Calculated properties

* Zr5ZnAl4 in P4/mmm: r²SCAN unscreened intraband plasma energy 4.59 eV, minimum unscreened ħω_p over polarizations 3.26 eV, lowest plasmon energy 16.13 eV, solar absorptance of an opaque sample 43 %, luminous transmittance of a 10 nm thick film 28 %, spectral width of the indefinite-permittivity range 0.00 eV
* Ca3Pd4Ge4 in Immm: r²SCAN unscreened intraband plasma energy 4.29 eV, minimum unscreened ħω_p over polarizations 3.12 eV, lowest plasmon energy 14.05 eV, plasmonic quality factor −ε1/ε2 at 633 nm 0.76, solar absorptance of an opaque sample 39 %